crystal; symmetry; method; isochoric molar heat capacity at 50 K [J/(mol K)]; isochoric molar heat capacity at 100 K [J/(mol K)]; isochoric molar heat capacity at 200 K [J/(mol K)]; isochoric molar heat capacity at 298 K [J/(mol K)]; isochoric molar heat capacity at 600 K [J/(mol K)]; isochoric molar heat capacity at 1000 K [J/(mol K)]
Cr4V2O9; P-3c1; r²SCAN+U; 14; 70; 198; 270; 342; 363
Ba2Sc2O5; Ima2; r2SCAN; 37.8; 91.8; 158.4; 187.2; 213.3; 220.5
LiSrBi; Pnma; r²SCAN+rVV10; 32.7; 51.6; 66.0; 70.5; 73.8; 74.4
CuIn2PS2; I-4m2; r2SCAN; 46.8; 85.2; 124.2; 136.8; 146.4; 148.2